formula  symmetry  method  linear specific heat coefficient γ [mJ/(mol K²)]
TiTaW2  F-43m, no. 216  PBEsol+DMFT  11.168